Computed values

[r2SCAN meta-GGA] gamma-MoCuO4, (001)-oriented surface, outermost layer O, subsurface O, Cu, O, O, Mo, Cu, O, O, Mo, 2 O, O and O, from the bulk band edges: surface ionisation energy = 6.75 eV
[r2SCAN meta-GGA] SnCu2S3 [Cc, #9], Cu 2p core level, reference: copper, in space group 225: core-electron binding energy (CEBE) measured from the Fermi level = 932.31 eV, XPS chemical shift = -0.39 eV, initial-state CLS = -0.92 eV, BE shift due to core-hole screening = 0.53 eV
[r2SCAN meta-GGA] bromopyromorphite (Pb5P3O12Br): shortest P–O bond length = 1.53 Å, shortest Pb–O bond length = 2.37 Å, shortest Pb–Br bond length = 3.20 Å
[r2SCAN+rVV10] Y6SiAs2Te3 [C2/m, #12]: ⟨ε_2^inter⟩ (800–2500 nm) = 1.9
[r2SCAN+rVV10 shifted to the HSE06 gap] Ga5AuTe8 [P-42m, #111]: calculated E_onset − E_g = 0.19 eV, lowest photon energy with direct absorption coefficient α_dir ≥ 10 μm⁻¹ = 2.10 eV, absorption coefficient at 589 nm from direct transitions = 10 per μm, photovoltaic efficiency limit of a 0.5 μm film from direct optical transitions = 26.6 %
[r2SCAN meta-GGA] PdO2 [Pnnm, #58]: mass density = 7.33 g/cm3, energy relative to the most stable decomposition products = -19 meV per atom, E_coh = 3.71 eV/atom; vs experiment: PdO2 (rutile, P42/mnm): density 7.44 g/cm³ (powder, pycnometric)
[DFT (PBEsol)] CuBaTeO6 [P312, #149], (11-20)-oriented surface, 7.7 Å film: vacuum work function = 6.70 eV
[r2SCAN meta-GGA] Cu2PdMn [P4/mmm, #123]: Fermi-level density of states = 0.22 per eV per atom